Simulation summary

## AlIrRuTi in F-43m, no. 216
LDA results
polycrystalline longitudinal elastic wave velocity v_l: 6.317 km s⁻¹
S-wave velocity of the polycrystalline material: 3.567 km s⁻¹
θ_D from the mean sound velocity: 496.6 K

## α-Al2O3 in R-3c, Fe on Al's site, in the growth that favours it most
r2SCAN with HSE06 band edges results
E_f(q = -1, E_F = E_VBM): 5.28 eV
E_f(q = -2, E_F = E_VBM): 12.76 eV
E_f(q = -3, E_F = E_VBM): 21.33 eV

## InPdRhMn in P2_1/m, no. 11
r2SCAN results
density: 10.03 g/cm3
formation energy ΔE_cp relative to the most competing phases: -7 meV atom⁻¹
E_coh: 4.35 eV/atom
electronic density of states at the Fermi level N(E_F): 0.22 per eV per atom

## VCs2I2Cl4 in Immm, no. 71
r2SCAN+U+rVV10 results
magnitude of the V spin magnetic moment with spin-orbit coupling: 1.04 μB
net spin magnetic moment including spin–orbit interaction: 1.02 μB per formula unit

## CoZrGe in P4/nmm, no. 129
r2SCAN + spin-orbit coupling results
Zr orbital moment for magnetization along the c axis: -0.003 μB
Co orbital moment for magnetization along the c axis: 0.043 μB
Co orbital moment for magnetization along the a axis: 0.038 μB

## La2O2(O2) in Amm2
r2SCAN results
largest electro-optic tensor element r_ij: 2.96 pm/V
maximum n³r: 26.4 pm/V
maximum electro-optic figure of merit n³r/ε (ε along the field): 1.93 pm/V

## LiSePS in Pm
PET-OMAD-S (machine-learned potential) results
lowest zone-center optical phonon frequency (negative if imaginary): 111.4 cm⁻¹

## ordered Mg0.25Hg0.75S0.5Se0.5 in R3m, no. 160
r2SCAN results
enthalpy of formation: -0.4 eV/atom

## TiCrBa2O6 in I4/mmm, no. 139
r2SCAN+U results
total magnetic moment per atom: 0.0 μB per atom

## Pd8B2Sb in C2/m, 121Sb Mössbauer spectrum
r2SCAN results
Sb isomer shift δ (vs. InSb): 1.48 mm/s
Sb quadrupole coupling constant: -3.45 mm/s
main component V_zz of the EFG tensor at Sb: 7.88 ×10²¹ V/m²
electric field gradient asymmetry η at the antimony nucleus: 0.72

## CoLa2Ca2 in P4/mmm, no. 123
r2SCAN results
first-neighbor distance r(La–Co): 2.68 Å
first-neighbor distance r(Ca–Co): 2.98 Å
smallest calcium–calcium separation d_min: 3.79 Å

## Eu2GeRuO8 in P1
r2SCAN results
hull distance: 19 meV atom⁻¹
E_coh: 5.25 eV/atom
density: 6.67 g/cm3

## RuCr3Nb4 in Pmmm, no. 47
r2SCAN results
density: 8.65 g/cm3

## TaAl3 on AlN(10-10)
r2SCAN results
interface energy per unit area: 2.05 J/m2

## Fe0.75Mn0.25Al6 in Cmcm, no. 63, random alloy
r2SCAN results
mean separation between nearest-neighbor iron and aluminum atoms: 2.52 Å
mean separation between nearest-neighbor manganese and aluminum atoms: 2.53 Å

## La5Ru3Ga2 in I213
r2SCAN results
remark: metallic, and in good metals electrons carry most of the heat
electronic contribution to the thermal conductivity at 300 K (Wiedemann–Franz law): 3.1 W m⁻¹ K⁻¹
K/G: 3.24
v_l: 3.69 km s⁻¹
transverse wave speed c_T: 1.73 km s⁻¹
v_m: 1.95 km s⁻¹
Debye temperature (Θ_D): 200 K
minimum lattice thermal conductivity: 0.47 W m⁻¹ K⁻¹

## BaBiO(BO3) in Pnma, holes
r2SCAN + spin-orbit coupling results
remark: The holes are so heavy that they may hop rather than move in bands, which the calculation assumes
peak relaxation-time-normalized power factor at 300 K: 14 ×10¹⁰ W/(m K² s)
peak relaxation-time-normalized power factor at 600 K: 15 ×10¹⁰ W/(m K² s)
peak relaxation-time-normalized power factor at 900 K: 15 ×10¹⁰ W/(m K² s)

## Ta2Ba3S8 in R-3m, no. 166
r2SCAN+rVV10 results
stiffness coefficient c11: 60.8 GPa
stiffness coefficient c12: 27.3 GPa
stiffness coefficient c13: 30.5 GPa
stiffness coefficient c33: 102 GPa
stiffness coefficient c44: 14.0 GPa
stiffness coefficient c14: 0.3 GPa

## graphite (C) in P6_3/mmc, no. 194
r2SCAN+rVV10 results
density of states at the Fermi level: 0.004 per eV per atom

## AlYO3 perovskite
a photodiode's simulation (drift-diffusion, with HSE06's gap and AMSET on r2SCAN's bands) results
bandwidth-efficiency product: 0.00 GHz
photodiode quantum efficiency (QE) at 193 nm: 0.00 %

## β-MoSi2 in P6222, +1.8% shear strain between [1-100] and [0001]
PET-OMAD-S (machine-learned potential) results
lowest zone-center optical phonon frequency (negative if imaginary): 184.8 cm⁻¹

## X2-Y2SiO5
r2SCAN results
lattice thermal conductivity along the most conductive direction at 300 K (BTE, r2SCAN): 3.94 W m⁻¹ K⁻¹

## InPtSr4 in C2/c, no. 15
r2SCAN results
product of resistivity and electron mean free path along the least favourable axis: 40.4 ×10⁻¹⁶ Ω m²

## AgPd3Y4 in Pmm2, no. 25
r2SCAN results
product of resistivity and electron mean free path along the least favourable axis: 28.1 ×10⁻¹⁶ Ω m²

## ZnIr3 in P-6m2, no. 187
MVS results
density of states within about 0.2 eV of the Fermi energy: 0.827 states/eV per atom
average Fermi velocity: 4.112 10⁵ m/s

## Rh3MgSr2As4 in P-4m2, no. 115
r2SCAN results
main component V_zz of the EFG tensor at Sr: -1.26 ×10²¹ V/m²
electric field gradient asymmetry η at the strontium nucleus: 0.52
size of the Sr NMR quadrupolar coupling C_Q: 9.27 MHz
frequency of the uppermost Sr NQR line: 1.51 MHz
main component V_zz of the EFG tensor at Mg: 0.26 ×10²¹ V/m²
electric field gradient asymmetry η at the magnesium nucleus: 0.00

## GaMg4Sr(010) slab in Cmcm, no. 63, terminated by 2 Mg, with Mg beneath and, on the other side, Mg-terminated, with Sr beneath
r2SCAN results
mean surface energy γ: 0.73 J/m2
directionally averaged mean tensile surface stress f: -0.1 N/m

## MoSeS(0001) slab in P-3m1, no. 164, S-terminated, with Mo beneath, from the bulk band edges
r2SCAN+rVV10 results
surface EA: 4.8 eV

## AlPt2Ti in P4/mmm, no. 123
HSE06 results
bulk elastic modulus: 212 GPa

## KBPO4F in Cc, no. 9
r2SCAN results
highest electromechanical coupling k² in the thickness-shear mode: 0.8 %
maximum effective transverse piezoelectric coefficient e_31,f: 0.19 C/m2
maximum energy harvesting figure of merit: 0.77 GPa

## Bi2NiHfO6 in Pc
r2SCAN+U+rVV10 results
atomic volume: 13 Å^3/atom

## MnCaSr2O6 in Pm, no. 6
r2SCAN+U results
density: 4.54 g/cm3